Computed values

| crystal | symmetry | functional | result |
|---|---|---|---|
| trigonal AlCuP<sub>2</sub>Se<sub>6</sub> | P31c | r2SCAN+rVV10 | unit cell volume 461.0 Å³; number of formula units Z 2; volume per atom 23.05 Å³ |
| scheelite-type yttrium arsenate | I4<sub>1</sub>/a | GGA-PBEsol | cell volume (24 atoms) 278.0 Å³ |
| trigonal PdZn<sub>6</sub>Zr<sub>2</sub> | P-3m1 | r²SCAN | conventional cell volume (9 atoms) 144.2 Å³ |
| monoclinic Ir<sub>2</sub>Y<sub>5</sub> | C2/c | r²SCAN | volume of the conventional unit cell (Z = 4) 739.2 Å³ |
| trigonal BrO<sub>6</sub>RhSr | P312 | HSE | unit cell volume 118.4 Å³; number of atoms in the cell 9; volume per atom 13.16 Å³ |
| tetragonal AlO<sub>4</sub>Ru | I4<sub>1</sub>md | r2SCAN+rVV10 | cell volume 233.0 Å³; number of formula units Z 4 |
| tetragonal AsSbU | P4/nmm | r2SCAN+rVV10 | unit cell volume 146.7 Å³; number of formula units Z 2; volume per atom 24.45 Å³ |
| Co4Rh5Pt | Amm2 | GGA-PBEsol | volume of the unit cell (Z = 2) 254.4 Å³ |
| orthorhombic Se<sub>5</sub>Ta<sub>2</sub> | Pmm2 | GGA-PBE | unit cell volume (Z = 2) 372.4 Å³ |
| rhombohedral CdSe<sub>7</sub>Zn<sub>6</sub> | R3m | GGA-PBEsol | unit cell volume (hexagonal axes) 970.9 Å³; number of atoms in the cell 42; volume per atom 23.12 Å³ |
| alpha-ThSi2-type lanthanum disilicide | - | r2SCAN+rVV10 | unit-cell volume 259.8 Å³; number of formula units Z 4 |
| triclinic Al<sub>2</sub>AsPSe<sub>6</sub>Te<sub>2</sub> | P1 | GGA-PBEsol | unit cell volume (Z = 1) 324.8 Å³ |
| orthorhombic platinum monogermanide | - | optB86b-vdW | conventional cell volume (Z = 4) 132.4 Å³; volume per atom 16.55 Å³ |
| tetragonal Br<sub>5</sub>Cs<sub>2</sub>MoO | I4mm | CHGNet 0.3.0 (machine-learned potential) | unit-cell volume 667.2 Å³; number of atoms in the cell 18 |
| monoclinic CoO<sub>6</sub>Te<sub>2</sub>Zn | P2<sub>1</sub>/c | PBE0 | unit-cell volume (20 atoms) 243.6 Å³; volume per atom 12.18 Å³ |
| CaMg2NP | P4/mmm | N12-SX | cell volume V 80.91 Å³; number of atoms in the cell 5 |
| cubic RuTi<sub>3</sub> | Fm-3m | GGA-PBEsol | unit-cell volume (16 atoms) 240.4 Å³; volume per atom 15.02 Å³ |
| trigonal GeNbTa | P3m1 | r²SCAN | cell volume V 54.64 Å³; number of formula units Z 1 |
| monoclinic Al<sub>3</sub>CdInO<sub>8</sub>Zn | Cm | SevenNet-l3i5 (machine-learned potential) | unit cell volume 316.4 Å³; number of atoms in the cell 28 |
| tetragonal AsCa<sub>2</sub>PPb<sub>2</sub> | P4mm | PET-OMAD-S (machine-learned potential) | unit cell volume 165.1 Å³; number of atoms in the cell 6 |
| rhombohedral STaTe | R3m | PBE+D3(BJ) | unit cell volume (hexagonal axes) 197.4 Å³; number of atoms in the cell 9 |
| cubic K<sub>2</sub>NbO<sub>6</sub>Ti | Fm-3m | r²SCAN | conventional cell volume (Z = 4) 497.4 Å³ |
| orthorhombic BaCoF<sub>4</sub> | Cmc2<sub>1</sub> | r2SCAN0 | unit cell volume (24 atoms) 354.5 Å³; volume per atom 14.77 Å³ |
| Ge3As2Se6 | R-3m | vdW-DF-cx | cell volume (hexagonal axes) 730.6 Å³; number of atoms in the cell 33 |